compound & symmetry & measured & method & result \\
\hline
C$_{15}$H$_{11}$Cl$_2$N$_3$O$_2$S & P$\bar{1}$, No. 2 & - & r2SCAN+rVV10 & calculated least direct gap 2.97 eV \\
TlCaFeCl$_5$ & C2/c, No. 15 & - & r2SCAN+U+rVV10 & calculated least direct gap 3.02 eV; calculated band gap with spin-orbit coupling 2.96 eV \\
Sn3S2Cl2 & C2/m & - & optB86b-vdW & calculated least direct gap 1.32 eV \\
C22H36CdN6O10S4 & P-1 & - & r2SCAN+rVV10 & calculated least direct gap 2.92 eV \\
K3Sr2BiO6 & C2/m & - & HSE06 & calculated least direct gap 3.12 eV; calculated band gap with spin-orbit coupling 3.13 eV; calculated least direct gap with spin-orbit coupling 3.15 eV \\
orthorhombic PdS2 & Pbca & - & HSE06 & calculated least direct gap 2.40 eV \\
C$_{10}$H$_{17}$NO$_6$ & P2$_1$, No. 4 & - & HSE06 & calculated least direct gap 6.34 eV; calculated band gap with spin-orbit coupling 6.29 eV \\
Sr$_2$Ca(BO$_3$)$_2$ & C2/m, No. 12 & - & HSE06 & calculated least direct gap 5.69 eV; calculated band gap with spin-orbit coupling 5.69 eV \\
Bi2Au5F21 & P-1 & - & r²SCAN & calculated least direct gap 2.12 eV; calculated band gap with spin-orbit coupling 1.96 eV \\
tetragonal calcium titanate perovskite & - & CaTiO3 (orthorhombic perovskite, Pnma): smallest direct gap 3.5 eV (Gamma-Gamma, approximate) & GW (G0W0@r2SCAN) & calculated least direct gap 4.13 eV; quasiparticle weight at valence top 0.74; quasiparticle weight at conduction bottom 0.75 \\
C$_{10}$H$_9$AgF$_3$N$_3$O$_3$S & P$\bar{1}$, No. 2 & - & HSE06 & calculated least direct gap 4.78 eV; calculated band gap with spin-orbit coupling 4.74 eV \\
Sr4GeI4 & C2/m & - & HSE06 & calculated least direct gap 1.01 eV \\
hexagonal potassium lanthanum fluoride & P$\bar{6}$, No. 174 & - & HSE06 & calculated least direct gap 9.29 eV \\
Au$_3$HSe$_2$O$_8$ & C2/m, No. 12 & - & HSE06 & calculated least direct gap 2.12 eV \\
langasite-type CTGS & - & - & GW (G0W0@r2SCAN) & calculated least direct gap 6.88 eV; quasiparticle weight at valence top 0.78; quasiparticle weight at conduction bottom 0.83; calculated band gap with spin-orbit coupling 6.81 eV; calculated least direct gap with spin-orbit coupling 6.86 eV \\
CsGdSiS$_4$ & P2$_1$2$_1$2$_1$, No. 19 & - & HSE06 & calculated least direct gap 3.91 eV \\